Simulation summary

Y2OsB6 in Pbam by r²SCAN (remark: metallic, and in good metals electrons carry most of the heat) => bulk/shear modulus ratio 1.08, longitudinal speed of sound 8.02 km s⁻¹, shear sound velocity 5.16 km s⁻¹, mean sound speed 5.67 km s⁻¹, characteristic Debye temperature Θ 765 K, κ_L,min 2.1 W m⁻¹ K⁻¹
MgCd4O5 in I4/mmm by r²SCAN => bulk/shear modulus ratio 2.53, longitudinal speed of sound 5.56 km s⁻¹, shear sound velocity 2.83 km s⁻¹, mean sound speed 3.17 km s⁻¹, characteristic Debye temperature Θ 407 K, κ_L,min 1.2 W m⁻¹ K⁻¹
Ni2In-type SrH2 by r²SCAN => bulk/shear modulus ratio 1.54, longitudinal speed of sound 4.63 km s⁻¹, shear sound velocity 2.73 km s⁻¹, mean sound speed 3.03 km s⁻¹, characteristic Debye temperature Θ 375 K, κ_L,min 0.97 W m⁻¹ K⁻¹
gibbsite Al(OH)3 by r2SCAN+rVV10 => bulk/shear modulus ratio 2.26, longitudinal speed of sound 6.37 km s⁻¹, shear sound velocity 3.36 km s⁻¹, mean sound speed 3.76 km s⁻¹, characteristic Debye temperature Θ 575 K, κ_L,min 1.9 W m⁻¹ K⁻¹